ScAgZn4 [F-43m]; r²SCAN; CIELAB lightness L* 82; a* value 9; CIELAB b* 18; C* 20
ordered FeGa0.5Al0.5 [Pmmm]; r²SCAN; ρ 6.67 g/cm³; E_hull (compound itself excluded from the hull) 57 meV atom⁻¹; crystal binding energy relative to isolated atoms 4.07 eV/atom; total DOS at the Fermi energy 0.41 per eV per atom
Bi2CuNaO2Se2 [P-4m2]; LAK (remark: doubtful); directionally averaged hole effective mass (harmonic mean) 1.268 mₑ
Ca4N4Se [Pnma]; r²SCAN; Ca-3d N(EF) per eV per Ca atom 0.17; N-2p N(EF) per eV per N atom 0.61; Se-4p N(EF) per eV per Se atom 0.043
Zn3Pt2Mg2 [C2/m]; r²SCAN; real part of the dielectric constant at a wavelength of 633 nm -16; imaginary part of the dielectric function at 633 nm 9.9
TiZrBa2O6 [Fm-3m], holes; HSE06 with spin–orbit coupling; thermopower at 300 K for a doping level of 1e+18 cm⁻³ 736 μV K⁻¹; thermopower at 300 K for a doping level of 1e+19 cm⁻³ 538 μV K⁻¹; thermopower at 300 K for a doping level of 1e+20 cm⁻³ 342 μV K⁻¹; thermopower at 300 K for a doping level of 1e+21 cm⁻³ 158 μV K⁻¹
HgAg4Ge2S7 [Cc]; r²SCAN with spin–orbit coupling (remark: The undoped crystal's own electrons and holes change the coefficient by 10 μV/K or more up to 10¹⁹ per cm³ at 900 K, and the second set's often at heavier doping and lower temperature too. Those values, of which some even have their sign reversed, hang on the gap, and on giving electrons and holes the same relaxation time. r2SCAN usually makes a gap too narrow. HSE06 gives these bands a gap of 1.62 eV); intrinsic S(600 K) along the σ_max axis -719 μV K⁻¹; intrinsic S(900 K) along the σ_max axis -499 μV K⁻¹; intrinsic Seebeck coefficient along the second most conductive axis at 600 K -608 μV K⁻¹; intrinsic Seebeck coefficient along the second most conductive axis at 900 K -459 μV K⁻¹; intrinsic Seebeck coefficient along the least conductive principal axis at 600 K -648 μV K⁻¹; intrinsic Seebeck coefficient along the least conductive principal axis at 900 K -447 μV K⁻¹
LiSeAsS [Pm]; PET-MAD-S 1.6 (machine-learned potential); modulus of rigidity (Hill average) 19.21 GPa; aggregate Young's modulus Y (VRH) 47.13 GPa; νH 0.227; vL (polycrystal) 3.766 km/s; polycrystalline transverse sound velocity 2.239 km/s; θD^el 268.0 K
GaBiSe3 [Ama2], conduction-band electrons; HSE06 with spin–orbit coupling; peak thermoelectric power factor per relaxation time at 300 K 6.2 ×10¹⁰ W/(m K² s); peak thermoelectric power factor per relaxation time at 600 K 15 ×10¹⁰ W/(m K² s); peak thermoelectric power factor per relaxation time at 900 K 22 ×10¹⁰ W/(m K² s)
C9H7BrN2O4 [P21]; r²SCAN+rVV10; occupation n_2p per C atom 2.6; band center ε_2p − E_VBM of occupied C states -5.51 eV; occupation n_1s per H atom 0.6; band center ε_1s − E_VBM of occupied H states -6.72 eV; occupation n_2p per O atom 4.5; band center ε_2p − E_VBM of occupied O states -4.29 eV
CdCoLa2Mg [P4/mmm]; mBEEF; formation energy per atom -0.23 eV/atom
Hg2RbI [Cmcm]; r²SCAN+rVV10; effective mass of holes in the a direction 0.26 mₑ; effective hole mass along the crystallographic c axis 0.27 mₑ; mh* along b 25 mₑ
Zn16CuZr2 [R3m]; r²SCAN; CIELAB lightness L* 77; a* value 2; CIELAB b* 0.00; C* 2
Bi3Pd5Ba2 [Ibam]; r²SCAN+rVV10; volume per atom 24.7 Å³ per atom
ordered Ca2Ge0.5Si0.5 [R-3m]; r²SCAN; axial strain εa (%) at a volume strain of 1% 0.33; percent change in lattice parameter c per 1% change in volume 0.33
Zn8Ni4Sc [I4/mmm]; r²SCAN; minimum nickel–zinc bond distance d_min 2.44 Å; minimum scandium–zinc bond distance d_min 2.82 Å
C22H30MgN4O12 [P-1]; r²SCAN+rVV10; electron effective mass along a direction 6° from [001] 10 mₑ; electron effective mass at 11° from the normal to the bc plane 23 mₑ; effective mass of electrons (8° from the normal to the a–c plane) 35 mₑ
Ge31ReTe8Se24 [R3m]; r²SCAN+rVV10; K0 37 GPa
trigonal Na4UO11C3; r²SCAN; mean net atomic charge of Na from Bader analysis 0.91 e; mean net atomic charge of U from Bader analysis 3.03 e; mean net atomic charge of C from Bader analysis 2.36 e; mean net atomic charge of O from Bader analysis -1.25 e
LiSi2N3 [Cmc21], interstitial Si; r²SCAN with HSE06 band edges; (3+/2+) CTL above the VBM 2.35 eV; (3+/2+) CTL below the CBM 4.15 eV; (2+/+) CTL above the VBM 3.06 eV; (2+/+) CTL below the CBM 3.45 eV
Zr6PtAl2 [P-62m]; r²SCAN; G 56.7 GPa; tensile modulus 146 GPa; Poisson's ratio (μ) 0.29; ρ 7.00 g/cm³; inverse volume compressibility 114 GPa; universal anisotropic index 0.01
TlPb2BrCl4 [C2/m]; r²SCAN+rVV10 shifted to the HSE06 gap; refractive index extrapolated to infinite wavelength 2.19; high-frequency dielectric constant 4.81; RI at 589 nm 2.29; long-wavelength Δn 0.084; birefringence at 589 nm 0.106; Abbe number 17
SnScCuSe2S [Cmcm]; r²SCAN shifted to the HSE06 gap; refractive index extrapolated to infinite wavelength 3.39; high-frequency dielectric constant 11.5; RI at 589 nm 4.13; long-wavelength Δn 0.053; birefringence at 589 nm 0.138; direct optical absorption onset E_onset at 1 μm⁻¹ 2.20 eV
Al3Cu3Ru4 [Cm]; GGA-PBEsol; formation energy per atom -0.13 eV/atom